DFT results

In3AuBa (space group I4mm, #107)
functional: MS0
average volume per atom: 27.4 Å³ per atom

Ga4Ge4TeS3 (space group Pm, #6)
functional: r2SCAN+D3(BJ)
average volume per atom: 23.8 Å³ per atom